Computed values

Crystal & Symmetry & Theory & Result \\
\hline
trigonal MoPt$_{6}$Rh$_{2}$ & P-31m, #162 & DFT (r2SCAN) & total spin moment 0.00 μB/formula unit \\
(C2H8N)2(Br2)Br2 & Pbam & r²SCAN+D4 & magnetic moment 0.00 μB/formula unit \\
tetragonal O$_{4}$PbTa & I-42d, #122 & r²SCAN+rVV10 & total magnetic moment 0.00 μB/formula unit \\
hexagonal LiO$_{6}$Os$_{2}$Rb & P6$_{3}$/mmc, #194 & DFT (r2SCAN) & total magnetic moment per formula unit 0.00 μB \\
CsYI3 & P63/mmc & r²SCAN+rVV10 & magnetic moment per formula unit 0.00 μB \\
orthorhombic AuMgSr$_{6}$ & Amm2, #38 & DFT (r2SCAN) & total magnetic moment 0.46 μB per formula unit \\
AuSi & Pmma & DFT (r2SCAN) & magnetic moment 0.00 μB/formula unit \\
CoSiTe4 & P4/mmm & r²SCAN+rVV10 & magnetic moment 0.00 μB per formula unit \\